Task: estimate the r2SCAN result for LaYAlSi in Amm2.
Answer: electric field gradient V_zz at Al 1.19 ×10²¹ V/m², asymmetry parameter of the electric field gradient at Al 1, abs(C_Q) for Al 4.22 MHz, highest Al NQR frequency 1.12 MHz, electric field gradient V_zz at Si 1.02 ×10²¹ V/m² and asymmetry parameter of the electric field gradient at Si 0.38